Simulation summary

| Compound | Symmetry | Functional | Result |
|---|---|---|---|
| BaCuCrF6 | C2, monoclinic | SevenNet-0 (machine-learned potential) | unit cell volume 296.1 Å³; number of atoms in the cell 18; volume per atom 16.45 Å³ |
| GeSi5C2 | Pmm2, orthorhombic | LAK | conventional cell volume 121.6 Å³; number of atoms in the cell 8; volume per atom 15.20 Å³ |
| Be15NiO16 | P1, triclinic | r²SCAN | unit cell volume 227.8 Å³; number of atoms in the cell 32; volume per atom 7.120 Å³ |
| RhCo2Al3 | P4/mmm, tetragonal | r²SCAN+rVV10 | conventional cell volume (6 atoms) 71.45 Å³; volume per atom 11.91 Å³ |
| NbSi3C2Ge2 | P3m1, trigonal | rev-vdW-DF2 | unit cell volume 120.2 Å³; number of atoms in the cell 8 |
| C38H8F20Mo2N2O8 | P-1, triclinic | r²SCAN+rVV10 | cell volume V 883.0 Å³; number of formula units Z 1 |
| LiAlS2 | I-42d | GGA-PBEsol | conventional cell volume (16 atoms) 316.2 Å³; volume per atom 19.76 Å³ |
| Na2FeCl4 | Pbam | r²SCAN | unit-cell volume (14 atoms) 305.3 Å³ |